First-principles data

Calculations on Ca4ZrN4 (space group P-1) with r²SCAN yield a K/G of 2.14, a longitudinal speed of sound of 6.72 km/s, a S-wave velocity V_S of 3.61 km/s, a Debye sound velocity v_D of 4.03 km/s, a T_D of 467 K and a lower limit of lattice thermal conductivity of 1.2 W/(m·K).

With r²SCAN, we obtain for tetragonal Hf4AuIn (space group P4/mmm) (remark: metallic, and in good metals electrons carry most of the heat) a K/G of 1.97, a longitudinal speed of sound of 3.82 km/s, a S-wave velocity V_S of 2.10 km/s, a Debye sound velocity v_D of 2.34 km/s, a T_D of 252 K and a lower limit of lattice thermal conductivity of 0.58 W/(m·K).

Calculations on rhombohedral Sc4Ru2PdZn (space group R-3m) with r²SCAN (remark: metallic, and in good metals electrons carry most of the heat) yield a K/G of 2.67, a longitudinal speed of sound of 5.33 km/s, a S-wave velocity V_S of 2.66 km/s, a Debye sound velocity v_D of 2.99 km/s, a T_D of 346 K and a lower limit of lattice thermal conductivity of 0.90 W/(m·K).

Calculations on hexagonal gadolinium(III) hydride (space group P63/mmc) with r²SCAN yield a K/G of 1.49, a longitudinal speed of sound of 4.89 km/s, a S-wave velocity V_S of 2.91 km/s, a Debye sound velocity v_D of 3.22 km/s, a T_D of 444 K and a lower limit of lattice thermal conductivity of 1.3 W/(m·K).

Calculations on tetragonal Mn2FeInN (space group P4/mmm) with r²SCAN (remark: metallic, and in good metals electrons carry most of the heat) yield a K/G of 1.73, a longitudinal speed of sound of 5.34 km/s, a S-wave velocity V_S of 3.05 km/s, a Debye sound velocity v_D of 3.39 km/s, a T_D of 429 K and a lower limit of lattice thermal conductivity of 1.2 W/(m·K).

Calculations on BaLaON (space group R3m) with r²SCAN yield a K/G of 4.88, a longitudinal speed of sound of 4.32 km/s, a S-wave velocity V_S of 1.73 km/s, a Debye sound velocity v_D of 1.96 km/s, a T_D of 216 K and a lower limit of lattice thermal conductivity of 0.59 W/(m·K).

With r²SCAN, we obtain for monoclinic Y6RhP2Se3 (space group C2/m) (remark: metallic, and in good metals electrons carry most of the heat) a K/G of 1.71, a longitudinal speed of sound of 5.13 km/s, a S-wave velocity V_S of 2.94 km/s, a Debye sound velocity v_D of 3.27 km/s, a T_D of 339 K and a lower limit of lattice thermal conductivity of 0.74 W/(m·K).

Calculations on orthorhombic Cu2ZnAl (space group Pmm2) with r²SCAN (remark: metallic, and in good metals electrons carry most of the heat) yield a K/G of 2.27, a longitudinal speed of sound of 5.45 km/s, a S-wave velocity V_S of 2.87 km/s, a Debye sound velocity v_D of 3.21 km/s, a T_D of 410 K and a lower limit of lattice thermal conductivity of 1.1 W/(m·K).

With r²SCAN, we obtain for InZr3F15 (space group R-3c) a K/G of 1.96, a longitudinal speed of sound of 5.95 km/s, a S-wave velocity V_S of 3.28 km/s, a Debye sound velocity v_D of 3.65 km/s, a T_D of 469 K and a lower limit of lattice thermal conductivity of 1.3 W/(m·K).

Calculations on monoclinic CaMg3Zn (space group P21/m) with r²SCAN (remark: metallic, and in good metals electrons carry most of the heat) yield a K/G of 1.95, a longitudinal speed of sound of 4.97 km/s, a S-wave velocity V_S of 2.75 km/s, a Debye sound velocity v_D of 3.06 km/s, a T_D of 314 K and a lower limit of lattice thermal conductivity of 0.69 W/(m·K).

Calculations on monoclinic ordered VSe0.5S1.5 (space group C2/m) with r2SCAN+rVV10 (remark: metallic, and in good metals electrons carry most of the heat) yield a K/G of 1.86, a longitudinal speed of sound of 4.02 km/s, a S-wave velocity V_S of 2.25 km/s, a Debye sound velocity v_D of 2.51 km/s, a T_D of 280 K and a lower limit of lattice thermal conductivity of 0.67 W/(m·K).

Calculations on GdAu2 (space group I4/mmm) with r²SCAN (remark: metallic, and in good metals electrons carry most of the heat) yield a K/G of 3.03, a longitudinal speed of sound of 3.21 km/s, a S-wave velocity V_S of 1.53 km/s, a Debye sound velocity v_D of 1.73 km/s, a T_D of 185 K and a lower limit of lattice thermal conductivity of 0.45 W/(m·K).